| compound | symmetry | method | remark | result |
|---|---|---|---|---|
| ordered Cd0.75Hg0.25Te | Amm2 | PET-MAD-S 1.6 (machine-learned potential) | - | cell volume V 595.4 Å³; number of atoms in the cell 16 |
| full-Heusler Co2MoGe | - | PBE | doubtful | cell volume V (16 atoms) 206.0 Å³; volume per atom 12.87 Å³ |
| double perovskite FeCa2SbO6 | - | r2SCAN+U | - | cell volume V 233.6 Å³; number of atoms in the cell 20 |
| CsSr2PaO5 | Immm | r2SCAN | - | cell volume V (Z = 2) 338.8 Å³ |
| Au8Zn2Sn | C2/m | r2SCAN | - | cell volume V (22 atoms) 387.3 Å³ |
| B1 LiF | - | PBEsol | - | cell volume V (Z = 4) 64.15 Å³; volume per atom 8.018 Å³ |
| PbSn2GeSe2Te2 | Pm | rVV10 | - | cell volume V 248.2 Å³; number of atoms in the cell 8; volume per atom 31.02 Å³ |
| Pb2CaS3 | Immm | r2SCAN+rVV10 | - | cell volume V (12 atoms) 302.6 Å³; volume per atom 25.22 Å³ |
| Al6GaAs7 | R3m | PBEsol+D3(BJ) | - | cell volume V (hexagonal axes) 935.9 Å³; number of formula units Z 3 |
| cubic HfO2 | Fm-3m | r2SCAN | - | cell volume V (12 atoms) 127.5 Å³; volume per atom 10.63 Å³ |
| Ni4SrO8 | R-3m | r2SCAN+U | - | cell volume V (hexagonal axes, 39 atoms) 498.4 Å³ |
| AlGaO3 | R3c | r2SCAN | - | cell volume V (hexagonal axes) 271.9 Å³; number of formula units Z 6; volume per atom 9.065 Å³ |
| Sn2PbZnO6 | Cm | PBE | - | cell volume V 338.1 Å³; number of atoms in the cell 20; volume per atom 16.91 Å³ |
| orthorhombic Ni4B3 | - | PBEsol | - | cell volume V (Z = 4) 228.4 Å³ |
| FeCsF6 | R-3m | TM | - | cell volume V (hexagonal axes, 24 atoms) 390.2 Å³ |
| Sr2AgAs | R-3m | TPSSh | - | cell volume V (hexagonal axes, Z = 3) 416.5 Å³ |
| ScPdSi | Pnma | PET-OMAD-S (machine-learned potential) | - | cell volume V (12 atoms) 192.8 Å³ |
| AlGaAu6Cl12 | R-3m | PBEsol | - | cell volume V (hexagonal axes, 60 atoms) 1371 Å³ |
| ZnAg2SiTe4 | I-42m | r2SCAN+D3(BJ)-ATM | - | cell volume V 472.2 Å³; number of formula units Z 2 |
| FeK3O4 | Pnma | r2SCAN+U | - | cell volume V (Z = 4) 537.6 Å³; volume per atom 16.80 Å³ |
| Ru3Ir2Cr | Amm2 | MACE-MPA-0 (machine-learned potential) | - | cell volume V 166.0 Å³; number of atoms in the cell 12 |
| β-Ge3N4 | - | PBEsol | - | cell volume V 173.4 Å³; number of formula units Z 2 |
| Li2GeSe3 | Imm2 | r2SCAN+rVV10 | - | cell volume V (Z = 2) 277.9 Å³ |
| Al5Cd | P2/m | MACE-MPA-0 (machine-learned potential) | - | cell volume V (Z = 1) 105.7 Å³ |
| TiBaF6 | R-3m | HSE06 | - | cell volume V (hexagonal axes, Z = 3) 350.3 Å³ |
| Mn2Pt3Ni3La4Si8 | C2 | PBEsol | - | cell volume V 670.2 Å³; number of atoms in the cell 40 |
| NiTaHf2Si4 | Pm | MACE-MPA-0 (machine-learned potential) | - | cell volume V (Z = 1) 123.0 Å³ |
| NiPdSi | P42/mmc | GAM | - | cell volume V 84.34 Å³; number of atoms in the cell 6 |
| KRbO2 | C2/c | r2SCAN | - | cell volume V 327.7 Å³; number of formula units Z 4 |
| CoCrY2Sm | Pnnm | PBE | - | cell volume V 483.8 Å³; number of atoms in the cell 20 |
| Au3O2 | R-3m | AM05 | - | cell volume V (hexagonal axes, Z = 3) 237.7 Å³ |
| Al3Pt5 | Cmmm | r2SCAN | - | cell volume V 232.8 Å³; number of atoms in the cell 16; volume per atom 14.55 Å³ |